DFT results

| Compound | Symmetry | Case | Theory | VBM depth below vacuum [eV] |
|---|---|---|---|---|
| MgV<sub>3</sub>O<sub>7</sub> | Pnma, orthorhombic | (100) surface, terminated by Mg over 2 O, O and 2 V, from the bulk band edges | r2SCAN+U | 4.50 |